DFT results

Crystal & Space group & Functional & Result \\
\hline
Ti4AsN2S & P-6m2 & HSE12s & conventional cell volume 97.23 Å³; number of formula units Z 1 \\
MgZn2SeTe2 & P3m1 & PET-OMAD-S (machine-learned potential) & unit cell volume (Z = 1) 165.7 Å³ \\